formula & space group & method & remark & result \\
\hline
K2HoPuO6 & Fm-3m & r²SCAN & 4f levels left out & energy above hull 0.0 meV/atom; density 6.40 g/cm³; net moment without 4f moments 0.00 μB per formula unit \\
Ba$_{3}$Ge$_{6}$O$_{12}$N$_{2}$ & P$\bar{3}$, trigonal & r²SCAN & - & energy above hull 0.0 meV/atom; cohesive energy 5.20 eV/atom; density 5.10 g/cm³ \\